Simulation summary

Al2CaBa2As4 (C2/m), As monovacancy (V_As), 4i site, fractional coordinates 0.47, 0, 0.25, growth regime where this defect forms most readily by r2SCAN+rVV10 with HSE06 band edges (remark: further charges may be stable) → formation energy with Fermi level in mid gap 0.57 eV
ordered Cd0.5Zn0.5Te (P3m1), F-on-Te substitution (F_Te), Wyckoff position 1a at (0, 0, 0.38), chemical potentials most favourable to the defect by r2SCAN+rVV10 with HSE06 band edges → formation energy with Fermi level in mid gap 1.71 eV
calcium ferrite-type Al2MgO4 (Pnma), Al self-interstitial (Al_i), in the growth limit that most favours this defect by r2SCAN with HSE06 band edges (remark: further charges may be stable) → formation energy with Fermi level in mid gap 4.43 eV
Cd3O2S (Cc), O self-interstitial (O_i), in the growth limit that most favours this defect by r2SCAN with HSE06 band edges → formation energy with Fermi level in mid gap 1.95 eV
AgKO (I4/mmm), Ni-on-Ag substitution (Ni_Ag), in the growth limit that most favours this defect by r2SCAN with HSE06 band edges → formation energy with Fermi level in mid gap 1.14 eV
Mg3HgS4 (P-43m), N on S's site, in the growth that favours it most by r2SCAN with HSE06 band edges → formation energy with Fermi level in mid gap 3.75 eV
B2AsP (P-4m2), antisite As on the P sublattice (As_P), in the growth limit that most favours this defect by r2SCAN with HSE06 band edges → formation energy with Fermi level in mid gap 0.03 eV
MgSb2O4 (P42/mbc), Sb self-interstitial (Sb_i), in the growth limit that most favours this defect by r2SCAN with HSE06 band edges (remark: further charges may be stable) → formation energy with Fermi level in mid gap 3.72 eV
Mg2SrN2 (P-3m1), Al-on-Mg substitution (Al_Mg), in the growth limit that most favours this defect by r2SCAN with HSE06 band edges → formation energy with Fermi level in mid gap 0.15 eV
CdCu2SiTe2Se2 (Fmm2), F-on-Te substitution (F_Te), in the growth limit that most favours this defect by r2SCAN+rVV10 with HSE06 band edges → formation energy with Fermi level in mid gap 1.78 eV
stillwellite-type BaBPO5, N-on-O substitution (N_O), Wyckoff 6c, x = 0.14, y = 0.32, z = 0.96, in the chemical potential limit that most favors the defect by r2SCAN with HSE06 band edges → formation energy with Fermi level in mid gap 1.03 eV
PbUO8Se2 (Pmc21), O monovacancy (V_O), Wyckoff 4c, x = 0.35, y = 0.35, z = 0.61, in the chemical potential limit that most favors the defect by r2SCAN with HSE06 band edges (remark: further charges may be stable) → formation energy with Fermi level in mid gap 0.93 eV